Computed values

Compound  Space group  Theory  Result
Ge$_2$SnSiO$_8$  P$\bar{1}$  MACE-MPA-0 (machine-learned potential)  unit cell volume 119.2 Å³; number of atoms in the cell 12
SnThCl$_6$  P$\bar{6}$  r2SCAN+rVV10  unit cell volume (Z = 1) 205.9 Å³
V3SbO10  Pc  r2SCAN+rVV10  unit cell volume (Z = 2) 385.3 Å³
Hf$_2$N  P4$_2$/mnm  DFT-r2SCAN  unit cell volume 92.16 Å³; number of atoms in the cell 6
AcLa$_3$  Pm$\bar{3}$m  DFT-PBE  unit cell volume 155.5 Å³; number of formula units Z 1
Cd$_8$Hg$_{15}$Mg$_8$CaS$_{32}$  I$\bar{4}$  HSEsol  unit cell volume (128 atoms) 3117 Å³
TiSTe  C2/m  vdW-DF2  unit cell volume 327.2 Å³; number of atoms in the cell 12; volume per atom 27.27 Å³
Y$_4$Ge$_2$BrCl$_3$  P3m1  HSEsol  unit cell volume (10 atoms) 275.1 Å³; volume per atom 27.51 Å³
Li$_2$TeI$_3$Br$_3$  Cm  optB88-vdW  unit cell volume 583.4 Å³; number of atoms in the cell 18
NiCu$_2$GeS$_4$  Fmm2  DFT-PBEsol  unit cell volume 551.1 Å³; number of atoms in the cell 32
trirutile-type Ta$_2$MgO$_6$  -  MACE-MPA-0+D3(BJ) (machine-learned potential)  unit cell volume 208.2 Å³; number of atoms in the cell 18
CoIrGa  P4/mmm  DFT-PBEsol  unit cell volume 75.54 Å³; number of formula units Z 2
CrLi$_3$H$_6$  C2/m  DFT-r2SCAN  unit cell volume (Z = 2) 164.7 Å³
In$_5$P$_3$Te$_3$  Pmm2  r2SCAN+rVV10  unit cell volume 328.5 Å³; number of atoms in the cell 11; volume per atom 29.86 Å³
MgBrCl  P3m1  r2SCAN+rVV10  unit cell volume 72.81 Å³; number of formula units Z 1
wurtzite GaAs  P6$_3$mc  PBE+D3(BJ)  unit cell volume (4 atoms) 93.59 Å³; volume per atom 23.40 Å³
Ni6SnSb  P-6m2  DFT (LDA)  unit cell volume (8 atoms) 96.80 Å³
PbPo  Fm$\bar{3}$m  r2SCAN+rVV10  unit cell volume 289.8 Å³; number of atoms in the cell 8; volume per atom 36.22 Å³
LiMn4N5  I4/m  DFT-r2SCAN  unit cell volume (20 atoms) 173.8 Å³
NaLaTi2O6  P4/mmm  DFT-PBEsol  unit cell volume (Z = 1) 115.6 Å³
L12 Pd$_3$La  -  DFT-r2SCAN  unit cell volume 74.15 Å³; number of atoms in the cell 4
Ba3Dy2P4S16  Pbcn  optB86b-vdW  unit cell volume 2446 Å³; number of formula units Z 4
Ni$_2$Pt$_3$Co$_3$  Immm  EAM (force field)  unit cell volume 195.5 Å³; number of formula units Z 2
hexagonal GeSb$_4$Te$_7$  P$\bar{3}$m1  rev-vdW-DF2  unit cell volume 379.5 Å³; number of formula units Z 1; volume per atom 31.62 Å³